Computed values

formula  space group  method  remark  result
CoB  Cmcm  PET-OMat-S (machine-learned potential)  -  volume of the unit cell (8 atoms) 62.52 Å³
NbSbO5  C2/c  r²SCAN  -  conventional cell volume 342.4 Å³; number of atoms in the cell 28; volume per atom 12.23 Å³
BaLuCuFeO5  P4mm  MACE-MPA-0 (machine-learned potential)  not the ground state  unit-cell volume 121.3 Å³; number of formula units Z 1; volume per atom 13.48 Å³
LiBaMg3Te4I  P2_13  r²SCAN+rVV10  -  cell volume 1382 Å³; number of formula units Z 4